crystal & space group & functional & result \\
\hline
KNa2P & R3m & PBEsol & conventional cell volume (hexagonal axes) 354.6 Å³; number of formula units Z 3 \\
Ba$_{2}$OTe & No. 166 & PBE & unit-cell volume (hexagonal axes) 374.2 Å³; number of formula units Z 3; volume per atom 31.18 Å³ \\
Ge$_{3}$Si$_{4}$C$_{3}$ & No. 160 & PET-MAD-S 1.6 (machine-learned potential) & unit-cell volume (hexagonal axes, 30 atoms) 439.4 Å³ \\
CuScGe & No. 62 & r2SCAN & conventional cell volume 194.6 Å³; number of formula units Z 4 \\